With r2SCAN+D3(BJ), we obtain for Nb2Re2S5Te3 [P3m1] a unit-cell volume of 248.0 Å³ and a number of formula units Z of 1. Calculations on Ba2SnBi [P4/mmm] with HSE06 hybrid DFT yield a cell volume V (4 atoms) of 150.3 Å³ and a volume per atom of 37.57 Å³. Calculations on RbCrSe2 [R3m] with r2SCAN+rVV10 yield a volume of the conventional unit cell (hexagonal axes) of 315.5 Å³ and a number of formula units Z of 3. With DFT (PBE), we obtain for SnTi2O6 [C2] a conventional cell volume of 357.2 Å³ and a number of atoms in the cell of 18. Calculations on Sn3H12GaN [R3m] with vdW-DF2 yield a cell volume V (hexagonal axes, 51 atoms) of 821.8 Å³ and a volume per atom of 16.11 Å³. Calculations on BaSc2B2O7 [R32] with r2SCAN meta-GGA yield a cell volume (hexagonal axes, 36 atoms) of 638.3 Å³. With r2SCAN+rVV10, we obtain for PbICl [Pnma] a cell volume (12 atoms) of 361.4 Å³. With DFT (PBE), we obtain for ScTaFeCo [P4mm] a conventional cell volume (4 atoms) of 59.62 Å³. Calculations on GaPSe2S2 [C2] with r2SCAN+rVV10 yield a volume of the conventional unit cell (12 atoms) of 287.5 Å³ and a volume per atom of 23.96 Å³. Calculations on La3Ag2 [Fmmm] with r2SCAN meta-GGA yield a unit-cell volume of 591.5 Å³ and a number of formula units Z of 4. Calculations on C7H3N3O4 [Pbcn] with r2SCAN+rVV10 yield a cell volume V of 708.6 Å³, a number of atoms in the cell of 68 and a volume per atom of 10.42 Å³. Calculations on C14H13BrCl2N2O2PtS [P-1] with r2SCAN+rVV10 yield a unit cell volume of 851.0 Å³, a number of atoms in the cell of 72 and a volume per atom of 11.82 Å³. With r2SCAN+U, we obtain for Ba3NiO4 [R-3] a conventional cell volume (hexagonal axes) of 889.4 Å³ and a number of formula units Z of 6. Calculations on RbNa2Bi [Fm-3m] with DFT-LDA yield a volume of the conventional unit cell (Z = 4) of 474.0 Å³. Calculations on CaPdSe2O6 [C2/c] with HSE06 hybrid DFT yield a cell volume V of 599.7 Å³ and a number of formula units Z of 4. Calculations on Li2ZnO2 [C2] with HSE06 hybrid DFT yield a conventional cell volume of 291.0 Å³ and a number of formula units Z of 6. With r2SCAN meta-GGA, we obtain for Y5GeP4 [I4/m] a cell volume V of 467.0 Å³, a number of atoms in the cell of 20 and a volume per atom of 23.35 Å³. With HSE06 hybrid DFT, we obtain for Li2Ti4O9 [P-3c1] a cell volume (Z = 2) of 299.1 Å³. With rev-vdW-DF2, we obtain for Sn4S3Se [Pmm2] a volume of the conventional unit cell of 198.5 Å³ and a number of atoms in the cell of 8. With r2SCAN meta-GGA, we obtain for Re3B [Pnma] a unit-cell volume of 198.4 Å³ and a number of formula units Z of 4. With PET-OMAD-S (machine-learned potential), we obtain for Cs2LiScCl6 [Fm-3m] a unit cell volume (40 atoms) of 1042 Å³. With r2SCAN meta-GGA, we obtain for K3Cu2F9 [R-3c] a unit-cell volume (hexagonal axes, Z = 6) of 1180 Å³. With DFT-LDA, we obtain for B3As2Sb [Imm2] a unit cell volume (12 atoms) of 176.5 Å³ and a volume per atom of 14.71 Å³. With PBE0, we obtain for monoclinic MoO2 a volume of the conventional unit cell of 131.0 Å³ and a number of atoms in the cell of 12. With DFT (PBE), we obtain for D024 ZrPt3 [P63/mmc] a unit cell volume of 265.3 Å³ and a number of atoms in the cell of 16. Calculations on CuZnRhO4 [Imma] with r2SCAN meta-GGA yield a unit-cell volume of 296.5 Å³, a number of formula units Z of 4 and a volume per atom of 10.59 Å³. With DFT (PBEsol), we obtain for SrSc2NbO6 [R32] a cell volume V (hexagonal axes) of 375.4 Å³, a number of formula units Z of 3 and a volume per atom of 12.51 Å³. Calculations on Fe3AlSiGe [P4/mmm] with DFT (PBEsol) yield a cell volume (12 atoms) of 133.7 Å³ and a volume per atom of 11.14 Å³. Calculations on RbNi(SeH)Se [Fmm2] with r2SCAN+rVV10 yield a volume of the conventional unit cell (Z = 8) of 864.0 Å³. Calculations on Ba4ScNb3O12 [Im-3m] with r2SCAN meta-GGA yield a unit cell volume of 555.6 Å³, a number of formula units Z of 2 and a volume per atom of 13.89 Å³. With DFT (PBEsol), we obtain for Li4Al4SiGe3 [P-43m] a conventional cell volume of 209.5 Å³, a number of atoms in the cell of 12 and a volume per atom of 17.46 Å³. Calculations on Sn4Ge3Si3 [Imm2] with MS2 yield a cell volume (20 atoms) of 527.5 Å³.